Calculated properties

| formula | space group | theory | cell volume V [Å³] | number of formula units Z | volume per atom [Å³] |
|---|---|---|---|---|---|
| InGa3Se4 | Pm | r2SCAN meta-GGA | 215.3 | 1 | 26.91 |